DFT results

r2SCAN meta-GGA predicts that indium tin oxide (In2Sn2O7) in Fd-3m (remark: has imaginary modes) has a largest imaginary phonon frequency of -100 1/cm and a largest phonon frequency in the Brillouin zone of 805 1/cm.